r2SCAN meta-GGA predicts that Mg2Cu3Al2 (R-3m) has an electric field gradient V$_{zz}$ at Mg of -0.77 ×10²¹ V/m², an EFG asymmetry parameter η at the Mg site of 0.00, an absolute value of eQV_zz/h at the magnesium nucleus of 3.69 MHz, a position of the highest-frequency peak in the magnesium NQR spectrum of 1.11 MHz, an electric field gradient V$_{zz}$ at Al of 1.04 ×10²¹ V/m² and an EFG asymmetry parameter η at the Al site of 0.00.
r2SCAN meta-GGA predicts that Ag$_2$MgScF$_7$ (Imm2, no. 44) has an energy above the convex hull of 8 meV atom⁻¹, an E$_{coh}$ per atom of 4.62 eV per atom and a crystallographic density D$_x$ of 4.59 g/cm³.
r2SCAN+rVV10 gives SbF$_3$ (Imm2, no. 44) a VB1–VB2 splitting of 1.35 eV.
r2SCAN meta-GGA gives Ba$_2$PuSbO$_6$ (I4/m, no. 87) a plutonium site moment of 4.33 μ_B.
r2SCAN+rVV10 gives Bi$_6$MnTe$_{10}$ (R$\bar{3}$m, no. 166) a Bi phonon band center of 69 1/cm, a Mn phonon band center of 114 1/cm and a Te phonon band center of 91 1/cm.
r2SCAN+U predicts that Mn3O5 (P-1) has a NN Mn–O separation of 1.86 angstrom.
r2SCAN meta-GGA predicts that Hf2Pd3Cu3 (R32) has a ρ × λ (worst axis) of 16.3 ×10⁻¹⁶ Ω m².
r2SCAN+rVV10 predicts that PbSnTe$_2$ (R$\bar{3}$m, no. 166) has a pressure coefficient of the highest-frequency mode of 3.3 cm-1/GPa, a mode Grüneisen parameter γ of the highest optical phonon of 1.40, a lowest mode gamma of vibrations at 50 cm-1 or higher of 1.4 and a bulk modulus of elasticity of 46 GPa.
r2SCAN meta-GGA gives the point defect Pt$_{Pd}$ (next to 7 Au and 3 Pd) in BaPd$_5$Au$_7$ (Imm2, no. 44) (20% Pt substitution) an electronic density of states near the Fermi level (within about 0.4 eV) of 0.472 states/eV per atom.
HSEsol predicts that VSnS$_2$Se$_2$ (P$\bar{3}$m1, no. 164) (-1% isotropic strain within the (0001) plane) has a net magnetization of 0.17 μB per atom.
AFQMC on cohesion (with the RPA's size correction) predicts that matlockite-type BaBrF has an AFQMC cohesive energy of 4.85 eV per atom and a proportion of the cohesion energy arising from correlation effects of 25 %.
r2SCAN meta-GGA gives Y$_2$Au$_2$Zn$_3$ (C2/m, no. 12) a ρ × λ (worst axis) of 27.6 ×10⁻¹⁶ Ω m².
r2SCAN meta-GGA predicts that Tb$_3$Al (Pm$\bar{3}$m, no. 221) has a σ$_{abs}$/V for a small spherical nanoparticle in water at λ = 400–700 nm of 21 μm²/μm³ and a σ$_{abs}$/V for a small spherical nanoparticle in water at λ = 700–1350 nm of 3.5 μm²/μm³.
PBEsol+DMFT gives Na$_2$CuSbS$_4$ (Amm2, no. 38) (+3% isotropic strain within the (001) plane) a long-time d-shell moment in the paramagnet (maximum over sites) of 0.057 μ_B, a largest unscreened (instantaneous) d-shell local moment of 0.398 μ_B and an effective mass enhancement of 1.015.
r2SCAN+rVV10 predicts that FrSrSb (P4/nmm) has an energy above the convex hull of 0.0 meV atom⁻¹, a crystallographic density D$_x$ of 4.99 g/cm³ and a formation energy per atom including spin-orbit coupling of -0.978 eV per atom.
r2SCAN meta-GGA gives Cl6 Li1 Rb2 Sb1 (Fm3̄m, cubic) a G of 12 GPa and a modulus of elasticity of 31 GPa.